Computed values

- Na2PSeS2 [C2/m, no. 12]: HSE06 computed smallest valence-to-conduction band separation at the same k-point 3.84 eV, computed band gap including spin-orbit coupling 3.53 eV
- Au3AsS3 [P-43m, no. 215]: HSE06 computed smallest valence-to-conduction band separation at the same k-point 2.13 eV